Calculated properties

Calculations on C12H14N4O4Zn (C2/c) with r2SCAN+rVV10 yield a stiffness coefficient c46 of -0.4 GPa.

With Meep, on r2SCAN, we obtain for Nb2HfC2 (Immm) a wire-grid polarizer extinction ratio at 248 nm of 34.7 dB and a transmittance of the wire-grid polariser at a wavelength of 248 nm of 45 %.

Calculations on the Zr_{Hf} defect in HfCrAs2 (P-3m1) (1 in 8) with r²SCAN yield a cell length a of 3.710 Å, a c of 6.218 Å, a mean dopant–neighbour distance over the 8 closest atoms of 2.834 Å and a relative change in mean atomic volume of 0.220 %.

Calculations on the hexagonal ZrNi3(0001)/cubic YbHg(111) interface with r2SCAN+rVV10 yield a work of interfacial separation of 3.01 J/m2, a shortest interfacial contact distance of 2.63 Å and a contact potential difference Φ(ZrNi3) − Φ(YbHg) of 1.08 eV.

With r2SCAN+U, we obtain for Sr4Cu3ReO12 (I4/mmm) a volume per atom of 11.8 A^3/atom.

Calculations on n-type carriers in silver phosphate (Ag3PO4) (C2/c) with r2SCAN + SOC (remark: The undoped crystal's own electrons and holes change the coefficient by 10 μV/K or more up to 10¹⁸ per cm³ at 900 K, and the second set's often at heavier doping and lower temperature too. Those values hang on the gap, and on giving electrons and holes the same relaxation time. r2SCAN usually makes a gap too narrow. HSE06 gives these bands a gap of 1.76 eV) yield a maximum power factor divided by relaxation time at 300 K of 3.5 ×10¹⁰ W/(m K² s), a maximum power factor divided by relaxation time at 600 K of 9.5 ×10¹⁰ W/(m K² s) and a maximum power factor divided by relaxation time at 900 K of 17 ×10¹⁰ W/(m K² s).

Calculations on Ti2FeLiO6 (R3) with Hartree-Fock (remark: not the ground state) yield a lowest q = 0 optical phonon frequency ν_opt (minus sign if imaginary) of 197.4 cm-1.

Calculations on Ca2SCl2 (R-3m) with rev-vdW-DF2 yield a lowest q = 0 optical phonon frequency ν_opt (minus sign if imaginary) of 90.33 cm-1, a direction-averaged lattice contribution to the thermal conductivity at 300 K of 5.813 W/mK, a κL (⊥ c, 300 K) of 8.081 W/mK and an isotropic average of the lattice thermal conductivity tensor at 300 K in the absence of isotopic disorder of 5.926 W/mK.

Calculations on Rb4P3 (Cmcm) with HSE yield a max abs(m) in P atomic spheres of 0.14 μ_B.

With r2SCAN + SOC, we obtain for p-type transport in monoclinic barium bismuthate (C2/m) (remark: The undoped crystal's own electrons and holes change the coefficient by 10 μV/K or more up to 10¹⁸ per cm³ at 300 K, up to 10²⁰ at 600 K and up to 10²⁰ at 900 K, and the second set's often at heavier doping and lower temperature too. Those values, of which some even have their sign reversed, hang on the gap, and on giving electrons and holes the same relaxation time. r2SCAN usually makes a gap too narrow. HSE06 gives these bands a gap of 0.59 eV) a Seebeck coefficient S at T = 600 K and doping concentration 1e+18 cm⁻³ of -50 μV K⁻¹, a Seebeck coefficient S at T = 600 K and doping concentration 1e+19 cm⁻³ of 100 μV K⁻¹, a Seebeck coefficient S at T = 600 K and doping concentration 1e+20 cm⁻³ of 287 μV K⁻¹ and a Seebeck coefficient S at T = 600 K and doping concentration 1e+21 cm⁻³ of 108 μV K⁻¹.

With r²SCAN, we obtain for RbFr3Te2O8 (P-3m1) an electric field gradient (EFG) Vzz at rubidium nuclei of -2.51 ×10²¹ V/m², an asymmetry parameter of the electric field gradient at Rb of 0.00, a magnitude of CQ(Rb) of 8.09 MHz, a highest zero-field quadrupole resonance frequency of the Rb nuclei of 4.04 MHz, an electric field gradient (EFG) Vzz at tellurium nuclei of -3.55 ×10²¹ V/m² and an asymmetry parameter of the electric field gradient at Te of 0.00.

Calculations on Ti2AgGdO6 (Cmc21) with r²SCAN yield a lowest optical phonon frequency at Γ of 45 cm-1.

With SevenNet-0 (machine-learned potential), we obtain for Cr4BC (P4/nbm) (1 + 1 superlattice) an E_form of -0.31 eV atom⁻¹.

With r²SCAN, we obtain for Al3YO6 (R-3) an E_form of -3.31 eV atom⁻¹.

Calculations on the Mg_{Cu} defect in Al2CuAgO4 (P-6m2) (in the growth that favours it most) with r2SCAN with HSE06 band edges yield a defect formation energy at mid-gap of 2.68 eV.

With r²SCAN, we obtain for Ni3Co3S8 (R-3m) a local magnetic moment on Ni of -0.66 μ_B.

Calculations on Al2Ru2LaB (001) (P4/mmm) (terminated by La over Al) with r²SCAN yield an electron work function of 2.22 eV.

Calculations on InPt2La (0001) (P63/mmc) (terminated by half a layer of In over Pt) with r²SCAN yield a direction-averaged surface stress (tensile positive) of 0.4 N/m.

Calculations on C11H11N5O4 (P-1) with r2SCAN + SOC yield a spin splitting ΔEVB of 0.00 meV, a spin-splitting coefficient αVB of 0.00 eV Å, a magnitude of the conduction-band spin splitting of 0.00 meV and a conduction-band spin-splitting coefficient α of 0.00 eV Å.

Calculations on C12H14Cl2N2Sn (P21/c) with r2SCAN+rVV10 yield a number of 2p electrons per nitrogen atom in filled states of 3.6, an occupied N 2p band center relative to the valence band maximum of -4.50 eV, a number of 1s electrons per hydrogen atom in filled states of 0.7, an occupied H 1s band center relative to the valence band maximum of -5.87 eV, a number of 5s electrons per tin atom in filled states of 1.1 and an occupied Sn 5s band center relative to the valence band maximum of -6.27 eV.

With HLE16, we obtain for hafnium oxide (HfO2) (Pbcn) a mean electronic dielectric constant ε∞ of 4.416 and a directionally averaged long-wavelength refractive index of 2.102. Experimentally, HfO2 (phase not stated) has an electronic permittivity of 4 (refractive index squared) and a refractive index of 1.95 (infrared).

With HSE, we obtain for the Mn_{Al} defect in Al2Ca3N4 (C2/c) a charge-state transition level (2+/+) referenced to the VBM of 0.83 eV, a charge-state transition level (2+/+) under the CBM of 2.92 eV, a charge-state transition level (+/0) referenced to the VBM of 1.29 eV, a charge-state transition level (+/0) under the CBM of 2.46 eV, a charge-state transition level (0/-) referenced to the VBM of 1.82 eV and a charge-state transition level (0/-) under the CBM of 1.93 eV.

With r²SCAN, we obtain for WMo14Al (P4/mmm) a number of 5d electrons per tungsten atom in filled states of 4.8, a normalized first moment of the occupied W 5d projected density of states about EF of -2.94 eV, a number of 4d electrons per molybdenum atom in filled states of 5.2, a normalized first moment of the occupied Mo 4d projected density of states about EF of -2.77 eV, a number of 3p electrons per aluminum atom in filled states of 2.3 and a normalized first moment of the occupied Al 3p projected density of states about EF of -3.18 eV.

With r²SCAN, we obtain for Ca4Al6WO16 (I-4) a ΔE_hull of 35 meV/atom, a cohesive energy of the solid of 6.28 eV atom⁻¹, a density ρ of 3.13 g/cm³ and an E_form (SOC) of -3.189 eV atom⁻¹.

Calculations on Ba5Au (P4/mmm) with r²SCAN yield a density ρ of 4.59 g/cm³.

Calculations on a dilute solid solution of cobalt in AlTa4C3 MAX phase with r²SCAN (remark: it replaces Al) yield a dissolution enthalpy under solute-saturated conditions of 1.54 eV, a solute relaxation volume of -2.0 Å³ per solute atom and an impurity magnetic moment of 1.9 μ_B.

With vdW-DF-cx, we obtain for Ti3Cu2Al (P4/mmm) a mean density of states in a window of roughly ±0.2 eV centred on EF of 1.037 states/eV per atom.

With r²SCAN, we obtain for LiHF2 (R-3m) a compression modulus of 56 GPa.

Calculations on CoTl2Br2F2 (C2/m) with HSE yield a calculated band gap of the monolayer of 3.86 eV.

Calculations on AgCu4P3O12 (C2/c) with r2SCAN shifted to the HSE06 gap yield an energy at which direct absorption first reaches 1 per micrometre of 3.14 eV, a calculated optical absorption onset relative to Eg of 0.00 eV, an energy at which direct absorption first reaches 10 per micrometre of 3.44 eV, an α at 589 nm (direct transitions only) of 0.00 per μm and an ideal solar cell efficiency for a 0.5 μm thick absorber with direct absorption only of 3.1 %.

With r2SCAN+rVV10, we obtain for amorphous Hf53Al47 oxide (remark: a learned potential made the glass) a density ρ of 7.03 g/cm³.

With r2SCAN+rVV10, we obtain for CrPSe2S2 (C2/m) (at 600 K) an ω at 50% κph accumulation of 42 cm-1 and an ω at 90% κph accumulation of 83 cm-1.